CaMg14ZnO16 (space group P4/mmm) / HSE06 hybrid DFT / calculated band gap with spin-orbit coupling 5.57 eV
A-type Y2O3, +5.4% shear strain between [0001] and [11-20] / DFT-LDA / calculated smallest direct gap 4.290 eV; vs measured: unstrained Y2O3 (Ia-3): band gap 5.5 eV
La4N2Se2S (space group C2/m) / r2SCAN meta-GGA / volume 25 Å³/atom
Sr4PdZn3 (space group Pmm2) / r2SCAN meta-GGA / formation energy -0.3 eV/atom
Ti2GaN(0001)/KLuS2(0001) junction / r²SCAN+rVV10 (remark: this method failed a lab check: work of separation) / work of separation 0.369 J/m²
Ti3Cu (space group P4/mmm) / r2SCAN meta-GGA / shear modulus 56.3 GPa / Young's modulus 147 GPa / Poisson ratio 0.31 / density 5.48 g/cm³ / hydrostatic bulk modulus 126 GPa / universal anisotropy index 0.72
GeSiO4 (space group Cmmm, orthorhombic) / HSE06 hybrid DFT / calculated band gap 5.4 eV
LaAuSi (space group P6_3/mmc, hexagonal) / WC / formation energy -0.8 eV/atom
Y3RhZn8 (space group R3m, rhombohedral) / r2SCAN meta-GGA / colour CIELAB (L*) 79 / colour CIELAB (a*) 0.00 / colour CIELAB (b*) 5 / colour CIELAB (C*) 5
MgRuTaO6 (space group P4_2nm, tetragonal) / r2SCAN meta-GGA / mean spins with what they induce (Ru) 2.88 μB
zinc-blende GaAs (space group F-43m), interstitial As, in the growth that favours it most / r²SCAN with HSE06 band edges / formation energy with Fermi level at valence band top (charge +3) 3.54 eV / formation energy with Fermi level at valence band top (charge +2) 3.47 eV / formation energy with Fermi level at valence band top (charge +1) 3.49 eV / formation energy with Fermi level at valence band top (charge 0) 3.82 eV / formation energy with Fermi level at valence band top (charge -1) 4.84 eV / formation energy with Fermi level at valence band top (charge -2) 6.74 eV
Y3CoGe7 (space group Amm2, orthorhombic) / r2SCAN meta-GGA / nearest neighbours (Co–Ge) 2.26 Å / nearest neighbours (Ge–Ge) 2.58 Å / nearest neighbours (Y–Ge) 2.90 Å